DFT results

We ran RPBE on NiIrSi2 (space group P4mm) and found that its unit cell volume (Z = 1) is 52.70 Å³.